First-principles data

When Ga<sub>2</sub>NSb (space group Pmc2<sub>1</sub>, No. 26) is calculated with DFT (LDA), the unit cell volume is 146.6 Å³ and the number of formula units Z is 2. When cerium(III) nitride (space group Fm-3m, No. 225) is calculated with DFT-PBE, the unit cell volume (8 atoms) is 129.0 Å³ and the volume per atom is 16.13 Å³. When Mo<sub>3</sub>B<sub>2</sub> (space group P4/mbm, No. 127) is calculated with DFT-PBEsol, the unit cell volume (10 atoms) is 111.9 Å³ and the volume per atom is 11.19 Å³. When MgCoIrSn (space group F-43m, No. 216) is calculated with M06-SX, the unit cell volume is 251.0 Å³ and the number of formula units Z is 4. When NiZnAl<sub>2</sub> (space group Fm-3m, No. 225) is calculated with DFT (r2SCAN), the unit cell volume (Z = 4) is 208.6 Å³ and the volume per atom is 13.04 Å³. We ran r²SCAN+rVV10 on C<sub>12</sub>H<sub>10</sub>CuN<sub>4</sub>O<sub>11</sub> (space group P-1, No. 2) and found that its unit cell volume (76 atoms) is 770.6 Å³ and its volume per atom is 10.14 Å³. We ran DFT (r2SCAN) on KNaLi2O2 (space group P4/nmm) and found that its unit cell volume (12 atoms) is 138.2 Å³ and its volume per atom is 11.52 Å³. When Ca<sub>2</sub>Rh<sub>3</sub>Li (space group R-3m, No. 166) is calculated with rVV10, the unit cell volume (hexagonal axes, 18 atoms) is 329.7 Å³.